Simulation summary

Ni5AgCu4Bi2 in Cm
functional: HSE06
unit cell volume: 331.4 Å³
number of atoms in the cell: 24

orthorhombic In$_2$N$_5$Sc$_2$Y in Amm2, orthorhombic
functional: r²SCAN
unit cell volume: 506.7 Å³
number of formula units Z: 4

monoclinic BaNiSi$_2$ in P2$_1$/m, monoclinic
functional: PBEsol
cell volume: 156.9 Å³
number of formula units Z: 2

monoclinic Br$_3$Cl$_3$Cs$_2$Pb$_2$ in Cm, monoclinic
functional: LDA
conventional cell volume: 728.3 Å³
number of formula units Z: 2
volume per atom: 36.42 Å³

orthorhombic CuRh$_3$Zn$_4$ in Cmcm, orthorhombic
functional: PET-OMat-S (machine-learned potential)
unit cell volume: 435.2 Å³
number of formula units Z: 4
volume per atom: 13.60 Å³

Co3ZnIn2 in P4/mmm
functional: r²SCAN
unit cell volume: 85.56 Å³
number of formula units Z: 1

Cs3SmEr2S6 in C2/m
functional: r2SCAN+rVV10
unit cell volume: 686.4 Å³
number of atoms in the cell: 24

rhombohedral barium hexafluorosilicate in R$\bar{3}$, rhombohedral
functional: PBEsol
conventional cell volume (hexagonal axes, 24 atoms): 340.4 Å³
volume per atom: 14.18 Å³

orthorhombic Al$_6$CuMo$_2$Ni in Amm2, orthorhombic
functional: PET-OMat-S (machine-learned potential)
conventional cell volume (20 atoms): 286.6 Å³

EuRh2Si2 in I4/mmm
functional: PBE
unit cell volume: 172.3 Å³
number of formula units Z: 2
volume per atom: 17.23 Å³

rhombohedral C$_2$GdTa in R$\bar{3}$m, rhombohedral
functional: r²SCAN
unit cell volume (hexagonal axes, 12 atoms): 160.6 Å³

triclinic Cl$_2$N$_3$Sc in P$\bar{1}$, triclinic
functional: r2SCAN+rVV10
unit-cell volume (Z = 1): 112.1 Å³
volume per atom: 18.68 Å³

cubic AuIn$_2$Li in Fm$\bar{3}$m, cubic
functional: r2SCAN+rVV10
volume of the unit cell (16 atoms): 305.8 Å³

Nb7B2 in Pmmn
functional: r²SCAN
cell volume V: 542.5 Å³
number of formula units Z: 4

orthorhombic BeO$_4$Zn$_3$ in Pmn2$_1$, orthorhombic
functional: r2SCAN+rVV10
unit cell volume (Z = 2): 164.6 Å³

rhombohedral Ag$_2$Br$_6$Te in R$\bar{3}$, rhombohedral
functional: r2SCAN+rVV10
unit cell volume (hexagonal axes): 782.5 Å³
number of formula units Z: 3
volume per atom: 28.98 Å³

orthorhombic lithium metathiogermanate in Imm2, orthorhombic
functional: PET-OMAD-S (machine-learned potential)
unit cell volume: 237.3 Å³
number of formula units Z: 2

orthorhombic F$_5$NiPtRb in Imma, orthorhombic
functional: PBE+U
volume of the unit cell: 512.6 Å³
number of formula units Z: 4

monoclinic ordered Mg$_{0.25}$Zn$_{0.75}$O in Cm, monoclinic
functional: SevenNet-0 (machine-learned potential)
volume of the unit cell: 197.8 Å³
number of atoms in the cell: 16

InSc3AlN5 in Cm
functional: vdW-DF
volume of the unit cell: 232.7 Å³
number of formula units Z: 2

Ti3Cu2AgAl9 in R3
functional: EAM (force field)
cell volume V (hexagonal axes, 45 atoms): 820.1 Å³
volume per atom: 18.22 Å³

monoclinic BGa$_3$NSb$_3$ in Cm, monoclinic
functional: MACE-MPA-0 (machine-learned potential)
remark: doubtful: it relaxed to a cell whose proportions differ from the given one's by over 8%
volume of the unit cell (Z = 2): 364.3 Å³
volume per atom: 22.77 Å³

rhombohedral AlGa$_3$InN$_5$ in R3m, rhombohedral
functional: GFN1-xTB (tight binding)
volume of the conventional unit cell (hexagonal axes): 408.6 Å³
number of formula units Z: 3

ScAlSi in Cmcm
functional: r²SCAN
conventional cell volume (Z = 4): 208.9 Å³
volume per atom: 17.41 Å³